{"formula": "BaMg2Pt3", "sg": "P6/mmm", "xc": "r2SCAN meta-GGA", "mean Bader basin volume (Ba) [Å³]": 25.1, "mean Bader basin volume (Mg) [Å³]": 5.8, "mean Bader basin volume (Pt) [Å³]": 28.1}
{"formula": "Sb₃AsTe₃", "sg": "R3̄m", "xc": "r²SCAN+rVV10", "mean Bader basin volume (Sb) [Å³]": 26.9, "mean Bader basin volume (As) [Å³]": 25.8, "mean Bader basin volume (Te) [Å³]": 35.8}
{"formula": "Ti8Si2C3N3", "sg": "P-3m1", "xc": "r2SCAN meta-GGA", "mean Bader basin volume (Ti) [Å³]": 8.4, "mean Bader basin volume (Si) [Å³]": 20.3, "mean Bader basin volume (C) [Å³]": 12.3, "mean Bader basin volume (N) [Å³]": 11.4}
{"formula": "KSbTe₂S₆", "sg": "R3", "xc": "r²SCAN+rVV10", "mean Bader basin volume (K) [Å³]": 22.1, "mean Bader basin volume (Sb) [Å³]": 21.9, "mean Bader basin volume (Te) [Å³]": 22.9, "mean Bader basin volume (S) [Å³]": 32.2}
{"formula": "NbCrTe₄", "sg": "P2/m", "xc": "r²SCAN+rVV10", "mean Bader basin volume (Cr) [Å³]": 11.8, "mean Bader basin volume (Nb) [Å³]": 15.4, "mean Bader basin volume (Te) [Å³]": 34.4}
{"formula": "CrInS₃", "sg": "P2₁/m", "xc": "r²SCAN+rVV10", "mean Bader basin volume (In) [Å³]": 16.2, "mean Bader basin volume (Cr) [Å³]": 9.8, "mean Bader basin volume (S) [Å³]": 24.8}
{"formula": "InMnTlCl₄", "sg": "P2₁/m", "xc": "r²SCAN+U+rVV10", "mean Bader basin volume (Tl) [Å³]": 30.6, "mean Bader basin volume (Mn) [Å³]": 13.3, "mean Bader basin volume (In) [Å³]": 30.6, "mean Bader basin volume (Cl) [Å³]": 31.5}
{"formula": "Rb2PdBr3F", "sg": "Amm2", "xc": "r²SCAN+rVV10", "mean Bader basin volume (Rb) [Å³]": 26.6, "mean Bader basin volume (Pd) [Å³]": 22.3, "mean Bader basin volume (Br) [Å³]": 37.0, "mean Bader basin volume (F) [Å³]": 16.0}
{"formula": "YBa₃Se₄", "sg": "Cmmm", "xc": "r²SCAN+rVV10", "mean Bader basin volume (Ba) [Å³]": 28.1, "mean Bader basin volume (Y) [Å³]": 17.2, "mean Bader basin volume (Se) [Å³]": 38.9}
{"formula": "Co₃Na₂Cl₈", "sg": "R3̄m", "xc": "r²SCAN+U", "mean Bader basin volume (Na) [Å³]": 9.6, "mean Bader basin volume (Co) [Å³]": 10.7, "mean Bader basin volume (Cl) [Å³]": 29.2}
{"formula": "PaMn₂AgO₆", "sg": "R3", "xc": "r²SCAN+U", "mean Bader basin volume (Ag) [Å³]": 16.8, "mean Bader basin volume (Mn) [Å³]": 8.2, "mean Bader basin volume (Pa) [Å³]": 16.3, "mean Bader basin volume (O) [Å³]": 12.1}
{"formula": "AgIrCa₃", "sg": "Fmmm", "xc": "r2SCAN meta-GGA", "mean Bader basin volume (Ca) [Å³]": 15.8, "mean Bader basin volume (Ir) [Å³]": 38.7, "mean Bader basin volume (Ag) [Å³]": 41.3}
{"formula": "In₂Pt₈As", "sg": "P4/mmm", "xc": "r2SCAN meta-GGA", "mean Bader basin volume (Pt) [Å³]": 17.7, "mean Bader basin volume (In) [Å³]": 12.8, "mean Bader basin volume (As) [Å³]": 12.6}
{"formula": "BaH₂SiP₄O₁₄", "sg": "P1̄", "xc": "r2SCAN meta-GGA", "mean Bader basin volume (Ba) [Å³]": 25.6, "mean Bader basin volume (H) [Å³]": 1.3, "mean Bader basin volume (Si) [Å³]": 2.4, "mean Bader basin volume (P) [Å³]": 2.8, "mean Bader basin volume (O) [Å³]": 15.3}
{"formula": "Ni8Si2Sb", "sg": "C2/m", "xc": "r2SCAN meta-GGA", "mean Bader basin volume (Ni) [Å³]": 11.2, "mean Bader basin volume (Si) [Å³]": 10.6, "mean Bader basin volume (Sb) [Å³]": 16.5}
{"formula": "SnCu₂GeAs₄", "sg": "I4̄", "xc": "r2SCAN meta-GGA", "mean Bader basin volume (Cu) [Å³]": 15.7, "mean Bader basin volume (Sn) [Å³]": 24.8, "mean Bader basin volume (Ge) [Å³]": 19.6, "mean Bader basin volume (As) [Å³]": 26.1}
{"formula": "NpLiKBr₆", "sg": "P3̄1c", "xc": "r²SCAN+U", "mean Bader basin volume (K) [Å³]": 23.0, "mean Bader basin volume (Li) [Å³]": 4.0, "mean Bader basin volume (Np) [Å³]": 19.6, "mean Bader basin volume (Br) [Å³]": 42.9}
{"formula": "Sr2CaSn8", "sg": "C2/m", "xc": "r2SCAN meta-GGA", "mean Bader basin volume (Sr) [Å³]": 21.6, "mean Bader basin volume (Ca) [Å³]": 16.2, "mean Bader basin volume (Sn) [Å³]": 35.5}
{"formula": "Zr9Co7In14", "sg": "Fm-3m", "xc": "r2SCAN meta-GGA", "mean Bader basin volume (Zr) [Å³]": 15.4, "mean Bader basin volume (Co) [Å³]": 16.8, "mean Bader basin volume (In) [Å³]": 23.6}
{"formula": "CoMgIO₆", "sg": "P312", "xc": "r2SCAN meta-GGA", "mean Bader basin volume (Mg) [Å³]": 5.0, "mean Bader basin volume (Co) [Å³]": 7.0, "mean Bader basin volume (I) [Å³]": 8.5, "mean Bader basin volume (O) [Å³]": 12.4}
{"formula": "Ag2RhV2S6", "sg": "P-1", "xc": "r2SCAN meta-GGA", "mean Bader basin volume (Ag) [Å³]": 26.1, "mean Bader basin volume (Rh) [Å³]": 13.8, "mean Bader basin volume (V) [Å³]": 9.1, "mean Bader basin volume (S) [Å³]": 22.5}
{"formula": "ZnFe₃Sb₈", "sg": "P2/m", "xc": "r2SCAN meta-GGA", "mean Bader basin volume (Fe) [Å³]": 13.3, "mean Bader basin volume (Zn) [Å³]": 15.2, "mean Bader basin volume (Sb) [Å³]": 26.0}
{"formula": "InAuHf", "sg": "I4/mmm", "xc": "r2SCAN meta-GGA", "mean Bader basin volume (Hf) [Å³]": 16.4, "mean Bader basin volume (Au) [Å³]": 24.2, "mean Bader basin volume (In) [Å³]": 24.0}
{"formula": "Ni3AuN", "sg": "Cmmm", "xc": "r2SCAN meta-GGA", "mean Bader basin volume (Ni) [Å³]": 9.8, "mean Bader basin volume (Au) [Å³]": 18.5, "mean Bader basin volume (N) [Å³]": 7.8}